r²SCAN+rVV10 run on TlMnCl3 (thallium manganese trichloride) in No. 62 finished: volume per atom = 24.4 Å^3/atom